Simulation summary

1. orthorhombic rhenium silicide Re₅Si (Cmmm): optB88-vdW formation energy from the elements 0.21 eV atom⁻¹
2. orthorhombic Fe-Ni-Pd compound FeNi₅Pd₁₂ (Cmmm): r2SCAN formation energy from the elements -0.06 eV atom⁻¹
3. tetragonal Hf-W-Pd compound Hf₂WPd (P4/mmm): rev-vdW-DF2 formation energy from the elements -0.44 eV atom⁻¹
4. hexagonal Ni-Co-Sn compound NiCo₂Sn₂ (P-6m2): LDA (remark: not the ground state; doubtful: it includes the strain energy of another functional's geometry) formation energy from the elements -0.06 eV atom⁻¹
5. monoclinic lutetium vanadium oxide Lu₂V₂O₇ (C2/m): r²SCAN+rVV10 formation energy from the elements -3.25 eV atom⁻¹
6. triclinic indium gallium bismuth sulfide InGa₃Bi₄S₄ (P1): BEEF-vdW formation energy from the elements -0.39 eV atom⁻¹
7. cubic radium chromium uranium oxide Ra₂CrUO₆ (Fm-3m): r²SCAN+U formation energy from the elements -3.14 eV atom⁻¹
8. dolomite-type MgCd(CO3)2 (R-3): r²SCAN+rVV10 formation energy from the elements -1.91 eV atom⁻¹
9. tetragonal Zr₂Ru₅SiB₂ (P4/mbm): r2SCAN formation energy from the elements -0.77 eV atom⁻¹
10. LiZn2SnO4 (I-42m): r2SCAN formation energy from the elements -1.60 eV atom⁻¹
11. orthorhombic vanadium platinum silicide VPtSi (Pnma): r2SCAN formation energy from the elements -0.79 eV atom⁻¹
12. trigonal francium copper sulfide FrCu₃S₂ (P-3m1): PBEsol formation energy from the elements -0.48 eV atom⁻¹
13. In₀.₅₁₁Ga₀.₄₈₉Sb (F-43m), configurationally random alloy: r²SCAN+rVV10 formation energy from the elements -0.19 eV atom⁻¹
14. cubic lanthanum osmium antimonide LaOs₄Sb₁₂ (Im-3): r2SCAN formation energy from the elements -0.26 eV atom⁻¹
15. GaO (P41212): r2SCAN formation energy from the elements -1.71 eV atom⁻¹
16. LiTi4Ru6SnSb3 (R3m): r²SCAN+rVV10 formation energy from the elements -0.61 eV atom⁻¹
17. monoclinic pentavanadium octasulfide (C2/m): r2SCAN formation energy from the elements -1.20 eV atom⁻¹
18. orthorhombic NaAlOSe (Pmc2₁): r2SCAN formation energy from the elements -2.03 eV atom⁻¹
19. trigonal AlWCN (P3m1): OFR2 formation energy from the elements -0.33 eV atom⁻¹
20. orthorhombic calcium silver gallium silicide CaAgGa₂Si (Imm2): rSCAN (remark: doubtful: it includes the strain energy of another functional's geometry) formation energy from the elements -0.35 eV atom⁻¹
21. tetragonal strontium calcium copper silicide SrCaCu₂Si₂ (P4mm): rev-vdW-DF2 formation energy from the elements -0.37 eV atom⁻¹
22. tetragonal strontium cobalt gold carbide Sr₂CoAuC (P4/mmm): PBEsol formation energy from the elements -0.16 eV atom⁻¹
23. MgZrIrAl (F-43m): r2SCAN formation energy from the elements -0.73 eV atom⁻¹
24. rhombohedral LaSAt (R-3m): r²SCAN+rVV10 formation energy from the elements -2.10 eV atom⁻¹